DFT results

ScZrAu2Ga2 [P-6m2, No. 187] was studied in r²SCAN, where its distance to the convex hull equals 22 meV per atom, its atomisation energy per atom equals 4.44 eV atom⁻¹, its DOS at the Fermi level equals 0.63 per eV per atom, its γ_band equals 8.94 mJ/(mol K²), its density equals 10.09 g/cc and its energy of formation including the spin-orbit interaction equals -0.765 eV atom⁻¹.
Within r²SCAN, CaNi2Sb2 [I4/mmm, No. 139] is found to have a distance to the convex hull of 35 meV per atom, an atomisation energy per atom of 3.81 eV atom⁻¹, a DOS at the Fermi level of 0.45 per eV per atom, a γ_band of 5.25 mJ/(mol K²), a density of 6.60 g/cc and an energy of formation including the spin-orbit interaction of -0.512 eV atom⁻¹.
NbW3S3Se5 [P3m1, No. 156] was studied in PBEsol+DMFT, where its Sommerfeld coefficient equals 7.92 mJ/(mol K²).
Within PBEsol+DMFT, Ru4Co [R-3m, No. 166] is found to have a Sommerfeld coefficient of 20.625 mJ/(mol K²).
MoCo [R-3m, No. 166] was studied in PBEsol+DMFT (remark: not the ground state), where its Sommerfeld coefficient equals 9.200 mJ/(mol K²).
Within PBEsol, harmonic, at constant volume, Nd2Ir2O7 [Fd-3m, No. 227] is found to have a harmonic Cv(298 K) from PBEsol of 212 J/(mol K).
MgNi6Al5 [Immm, No. 71] was studied in r²SCAN, where its distance to the convex hull equals 6 meV per atom, its atomisation energy per atom equals 4.55 eV atom⁻¹, its DOS at the Fermi level equals 0.43 per eV per atom, its γ_band equals 12.2 mJ/(mol K²) and its density equals 5.89 g/cc.
Within r²SCAN, CeAu2In4 [Pnma] is found to have a distance to the convex hull of 0.0 meV per atom, an atomisation energy per atom of 3.44 eV atom⁻¹, a DOS at the Fermi level of 0.34 per eV per atom, a γ_band of 5.67 mJ/(mol K²), a density of 10.15 g/cc and an energy of formation including the spin-orbit interaction of -0.542 eV atom⁻¹.
In experiments on ScRh (Pm-3m), the Sommerfeld coefficient is 1.57 mJ/(mol K²) (CsCl type). Within r²SCAN, B2 ScRh is found to have a distance to the convex hull of 0.0 meV per atom, an atomisation energy per atom of 5.81 eV atom⁻¹, a DOS at the Fermi level of 0.27 per eV per atom, a γ_band of 1.28 mJ/(mol K²) and a density of 7.42 g/cc.
Within r²SCAN, delafossite LaCuO2 [R-3m, No. 166] is found to have a vibrational contribution to the entropy at 50 K of 13.6 J/(mol K), a vibrational contribution to the entropy at 100 K of 37.6 J/(mol K), a vibrational contribution to the entropy at 200 K of 79.6 J/(mol K), a vibrational contribution to the entropy at 298 K of 110.8 J/(mol K), a vibrational contribution to the entropy at 600 K of 174.0 J/(mol K) and a vibrational contribution to the entropy at 1000 K of 223.2 J/(mol K).
LuAl3O6 [C2/c] was studied in PET-MAD, harmonic, at constant volume, on a structure that the potential relaxed and DFT didn't, where its harmonic heat capacity at 298 K by a learned potential equals 171 J/(mol K).
HfCu2Au [Pmmn, No. 59] was studied in r²SCAN, where its distance to the convex hull equals 66 meV per atom, its atomisation energy per atom equals 4.68 eV atom⁻¹, its DOS at the Fermi level equals 0.47 per eV per atom, its γ_band equals 4.48 mJ/(mol K²), its density equals 13.75 g/cc and its energy of formation including the spin-orbit interaction equals -0.315 eV atom⁻¹.
When V2C (phase not stated) is measured, the heat capacity is 58.72 J/(mol K) (298 K). V2C [P-3m1, No. 164] was studied in r²SCAN, where its constant-volume heat capacity at 50 K equals 3.0 J/(mol K), its constant-volume heat capacity at 100 K equals 17.4 J/(mol K), its constant-volume heat capacity at 200 K equals 41.1 J/(mol K), its constant-volume heat capacity at 298 K equals 54.0 J/(mol K), its constant-volume heat capacity at 600 K equals 68.1 J/(mol K) and its constant-volume heat capacity at 1000 K equals 72.3 J/(mol K).
Within r²SCAN, CoGaSn [F-43m] is found to have a lowest optical phonon frequency at Γ (imaginary shown as negative) of 154.0 cm^-1, an average linear CTE at 300 K of 12.93 ppm/K, a Grüneisen coefficient at a temperature of 300 K of 1.959, a Cp at 300 K of 74.40 J/(mol K) and a S_298.15 of 108.60 J/(mol K).
CaMn4Ga8 [I4/mmm, No. 139] was studied in r²SCAN, where its distance to the convex hull equals 52 meV per atom, its atomisation energy per atom equals 3.16 eV atom⁻¹, its DOS at the Fermi level equals 0.42 per eV per atom, its γ_band equals 12.7 mJ/(mol K²) and its density equals 6.44 g/cc.
Al4Ni3Ag [P-4m2, No. 115] was studied in PBEsol+DMFT, where its Sommerfeld coefficient equals 9.256 mJ/(mol K²).